Simulation summary

Crystal; Space group; Functional; Result
PdNiSn6; P-1; DFT-HSE06; "unit cell volume 189.9 Å³; number of formula units Z 1"
ordered AlP0.5As0.5; Pmn21; MACE-MPA-0 (machine-learned potential); unit cell volume (16 atoms) 353.6 Å³
Zr2N; Pnnm; MACE-MPA-0 (machine-learned potential); unit cell volume (6 atoms) 96.94 Å³
anatase-type ZrO2; I41/amd; DFT-PBEsol; "unit cell volume 170.7 Å³; number of formula units Z 4"
ReC2; P63/mmc; PW91; "unit cell volume 58.35 Å³; number of atoms in the cell 6"
TaW3Ag; Cm; DFT-PBEsol; "unit cell volume (Z = 2) 162.0 Å³; volume per atom 16.20 Å³"
Sb2OS2; P-1; HSE06+D3; unit cell volume (20 atoms) 413.2 Å³
MoW6; C2/m; PET-MAD-S 1.6 (machine-learned potential); unit cell volume (14 atoms) 222.7 Å³
ordered ZnSb0.5As0.5; P212121; r2SCAN+rVV10; "unit cell volume 344.8 Å³; number of atoms in the cell 16"
CsRbO; R-3m; DFT-HSE06; unit cell volume (hexagonal axes, Z = 6) 592.7 Å³
Ca3MgNb2N6; P1; optB88-vdW; unit cell volume (12 atoms) 180.1 Å³
Li8O(O2)3; P-6m2; DFT-r2SCAN; unit cell volume (15 atoms) 119.9 Å³
Ga5BN4Sb2; P3m1; DFT-r2SCAN; "unit cell volume (12 atoms) 184.8 Å³; volume per atom 15.40 Å³"
HfTa2Nb2C5; R3m; SevenNet-0 (machine-learned potential); unit cell volume (hexagonal axes, Z = 3) 347.0 Å³
SrCaVMoO6; Pc; DFT-r2SCAN; "unit cell volume (Z = 2) 234.4 Å³; volume per atom 11.72 Å³"
CuCPS; Cm; DFT-r2SCAN; "unit cell volume 616.7 Å³; number of formula units Z 8; volume per atom 19.27 Å³"